DFT results

| Crystal | Symmetry | Case | Method | Result |
|---|---|---|---|---|
| Ba4In6O13 | Iba2 | Ba 3d core level, reference: barium, in space group 229 | r2SCAN | binding energy E_B (E_VBM = 0) 778.65 eV; core-level shift -1.85 eV; ΔBE (initial-state contribution) -3.67 eV; screening contribution to ΔE_B 1.81 eV |
| rutile titanium(IV) oxide | P42/mnm | O(1s) photoemission peak, reference: IrO2, in space group 136 | r2SCAN | binding energy E_B (E_VBM = 0) 528.03 eV; core-level shift -1.97 eV; ΔBE (initial-state contribution) -2.94 eV; screening contribution to ΔE_B 0.98 eV |
| wurtzite aluminium nitride | - | N(1s) photoemission peak | HSE06 | binding energy E_B (E_VBM = 0) 393.85 eV |
| Zn3Se2S | Cc | Se(3d) photoemission peak, reference: 2H-NbSe2, in space group 194 | r2SCAN | binding energy E_B (E_VBM = 0) 53.38 eV; core-level shift 0.28 eV; ΔBE (initial-state contribution) -0.55 eV; screening contribution to ΔE_B 0.83 eV |
| PbSn3Te4 | Pm-3m | Sn(3d) photoemission peak, reference: white tin, in space group 141 | r2SCAN | binding energy E_B (E_VBM = 0) 485.84 eV; core-level shift 0.94 eV; ΔBE (initial-state contribution) 0.66 eV; screening contribution to ΔE_B 0.29 eV |
| Pb5As3O9Cl | P63/m | Cl(2p3/2) photoemission peak | HSE06 | binding energy E_B (E_VBM = 0) 195.95 eV |
| CaAl2O4 | P21/c | Ca 2p core level, reference: calcium, in space group 225 | r2SCAN | binding energy E_B (E_VBM = 0) 344.42 eV; core-level shift -1.78 eV; ΔBE (initial-state contribution) -4.80 eV; screening contribution to ΔE_B 3.02 eV |
| ZrSe3 (zirconium triselenide) | Cmcm | Zr(3d) photoemission peak, reference: zirconium, in space group 194 | r2SCAN | binding energy E_B (E_VBM = 0) 180.04 eV; core-level shift 1.24 eV; ΔBE (initial-state contribution) 0.58 eV; screening contribution to ΔE_B 0.66 eV |
| Li2SrGeS4 | I-42m | S(2p) photoemission peak, reference: 2H-TaS2, in space group 194 | r2SCAN | binding energy E_B (E_VBM = 0) 160.59 eV; core-level shift -0.22 eV; ΔBE (initial-state contribution) -1.18 eV; screening contribution to ΔE_B 0.96 eV |
| alpha-germanium(II) sulfide | - | Ge(3d5/2) photoemission peak | HSE06 | binding energy E_B (E_VBM = 0) 29.33 eV |
| MnSe | P63mc | Se 3d core level, reference: 2H-NbSe2, in space group 194 | r2SCAN | binding energy E_B (E_VBM = 0) 53.31 eV; core-level shift 0.21 eV; ΔBE (initial-state contribution) -0.66 eV; screening contribution to ΔE_B 0.88 eV |
| Ba2MgSi2O7 (dibarium magnesium disilicate) | P-421m | Ba(3d) photoemission peak, reference: barium, in space group 229 | r2SCAN | binding energy E_B (E_VBM = 0) 777.77 eV; core-level shift -2.73 eV; ΔBE (initial-state contribution) -5.08 eV; screening contribution to ΔE_B 2.35 eV |
| 3R-niobium(IV) sulfide | - | Nb(3d5/2) photoemission peak | HSE06 | binding energy E_B (E_VBM = 0) 202.18 eV |
| Ca2Nb2O7 | Fd-3m | Nb 3d5/2 core level | HSE06 | binding energy E_B (E_VBM = 0) 204.50 eV |
| Ca2FeN2 | C2/m | Fe(2p3/2) photoemission peak | HSE06 | binding energy E_B (E_VBM = 0) 706.09 eV |
| pyrochlore lutetium stannate | - | Lu(4d5/2) photoemission peak | HSE06 | binding energy E_B (E_VBM = 0) 188.54 eV |
| BaGd2O4 | Pnma | Ba(3d) photoemission peak, reference: barium, in space group 229 | r2SCAN | binding energy E_B (E_VBM = 0) 778.00 eV; core-level shift -2.50 eV; ΔBE (initial-state contribution) -4.14 eV; screening contribution to ΔE_B 1.65 eV |
| Ba4In2Te2S5 | P4/mbm | S(2p3/2) photoemission peak | HSE06 | binding energy E_B (E_VBM = 0) 159.60 eV |
| ordered GeTe0.75Se0.25 | R3m | Se(3d) photoemission peak, reference: 2H-NbSe2, in space group 194 | r2SCAN | binding energy E_B (E_VBM = 0) 54.27 eV; core-level shift 1.17 eV; ΔBE (initial-state contribution) 1.15 eV; screening contribution to ΔE_B 0.02 eV |
| Sr3ScRhO6 | R-3c | Sc(2p) photoemission peak, reference: scandium, in space group 194 | r2SCAN | binding energy E_B (E_VBM = 0) 399.38 eV; core-level shift 1.08 eV; ΔBE (initial-state contribution) -1.22 eV; screening contribution to ΔE_B 2.30 eV |
| ordered Cd0.5Zn0.5Te | P-4m2 | Te(3d) photoemission peak, reference: NiTe2, in space group 164 | r2SCAN | binding energy E_B (E_VBM = 0) 572.21 eV; core-level shift -0.41 eV; ΔBE (initial-state contribution) -1.37 eV; screening contribution to ΔE_B 0.95 eV |
| Pb3SnTe4 | P4/mmm | Pb(4f) photoemission peak, reference: lead, in space group 225 | r2SCAN | binding energy E_B (E_VBM = 0) 137.50 eV; core-level shift 0.60 eV; ΔBE (initial-state contribution) 0.11 eV; screening contribution to ΔE_B 0.50 eV |
| wurtzite carborundum | - | Si(2p) photoemission peak, reference: silicon, in space group 227 | r2SCAN | binding energy E_B (E_VBM = 0) 99.23 eV; core-level shift 0.44 eV; ΔBE (initial-state contribution) -0.38 eV; screening contribution to ΔE_B 0.82 eV |
| GdZrF7 | P21 | Zr 3d core level, reference: zirconium, in space group 194 | r2SCAN | binding energy E_B (E_VBM = 0) 179.99 eV; core-level shift 1.19 eV; ΔBE (initial-state contribution) -2.28 eV; screening contribution to ΔE_B 3.47 eV |
| Sr2FeO3Br | P4/nmm | Br(3d5/2) photoemission peak | r2SCAN+U | binding energy E_B (E_VBM = 0) 68.31 eV |
| ordered AlSb0.125As0.875 | F-43m | Al(2p3/2) photoemission peak | HSE06 | binding energy E_B (E_VBM = 0) 72.80 eV |
| chalcopyrite zinc tin diarsenide | I-42d | As(3d5/2) photoemission peak | HSE06 | binding energy E_B (E_VBM = 0) 40.11 eV |
| SrV4O9 | P4/n | Sr(3d5/2) photoemission peak | HSE06 | binding energy E_B (E_VBM = 0) 130.27 eV |
| orthorhombic SrSnO3 | Pnma | Sn 3d core level, reference: white tin, in space group 141 | r2SCAN | binding energy E_B (E_VBM = 0) 484.26 eV; core-level shift -0.64 eV; ΔBE (initial-state contribution) -2.41 eV; screening contribution to ΔE_B 1.77 eV |
| ordered ZnTe0.5Se0.5 | P-4m2 | Zn(2p) photoemission peak, reference: zinc, in space group 194 | r2SCAN | binding energy E_B (E_VBM = 0) 1021.53 eV; core-level shift -0.27 eV; ΔBE (initial-state contribution) -1.26 eV; screening contribution to ΔE_B 0.99 eV |
| Cr2O3 | R-3c | Cr 2p3/2 core level | HSE06 | binding energy E_B (E_VBM = 0) 573.00 eV |
| γ-YPS | P21/c | O(1s) photoemission peak, reference: IrO2, in space group 136 | r2SCAN | binding energy E_B (E_VBM = 0) 528.59 eV; core-level shift -1.41 eV; ΔBE (initial-state contribution) -3.97 eV; screening contribution to ΔE_B 2.55 eV |